According to r2SCAN meta-GGA, Ti2NbAl2 intermetallic in C2/m has a volume of the unit cell of 992.4 Å³ and a number of atoms in the cell of 60.
According to r2SCAN meta-GGA, BaMg5Sn2 intermetallic in Immm has a cell volume of 438.9 Å³, a number of formula units Z of 2 and a volume per atom of 27.43 Å³.
At the r2SCAN+rVV10 level, lanthanum indium antimonide (La4InSb2) in I-42d shows a unit cell volume of 921.5 Å³, a number of atoms in the cell of 28 and a volume per atom of 32.91 Å³.
According to r2SCAN+U, zinc manganese chloride (ZnMnCl4) in Fdd2 has a cell volume (48 atoms) of 1043 Å³.
At the r2SCAN meta-GGA level, palladium silver gold antimonide (Pd2AgAuSb8) in I4/mmm shows a cell volume V (Z = 2) of 606.4 Å³.
According to revPBE, titanium tungsten carbide (TiWC2) in P4/mmm has a cell volume V of 41.55 Å³ and a number of atoms in the cell of 4.
At the r2SCAN meta-GGA level, Mg3Co4Ge4 in Immm shows a conventional cell volume of 331.3 Å³, a number of formula units Z of 2 and a volume per atom of 15.06 Å³.
At the MACE-MPA-0 (machine-learned potential) level, NiPd in P-6m2 shows a volume of the unit cell (2 atoms) of 26.74 Å³.